P-type conduction in Y2AgP2O (C2/m, monoclinic) was studied in r²SCAN+SOC (remark: The undoped crystal's own electrons and holes change the coefficient by 10 μV/K or more up to 10¹⁹ per cm³ at 300 K, up to 10²⁰ at 600 K and up to 10²⁰ at 900 K, and the second set's often at heavier doping and lower temperature too. Those values, of which some even have their sign reversed, hang on the gap, and on giving electrons and holes the same relaxation time. r2SCAN usually makes a gap too narrow. HSE06 gives these bands a gap of 0.35 eV), where its thermopower at 900 K for a doping level of 1e+18 cm⁻³ equals 3 μV K⁻¹, its thermopower at 900 K for a doping level of 1e+19 cm⁻³ equals 20 μV K⁻¹, its thermopower at 900 K for a doping level of 1e+20 cm⁻³ equals 137 μV K⁻¹ and its thermopower at 900 K for a doping level of 1e+21 cm⁻³ equals 91 μV K⁻¹.